Simulation summary

Q: What does HISS give for 10H-zinc sulfide?
A: The calculated electronic band gap at the HISS level is 3.93 eV and the calculated HISS minimum direct gap minus fundamental gap is 0.00 eV.
Experiment gives ZnS (phase not stated) a band gap of 3.67 eV (direct).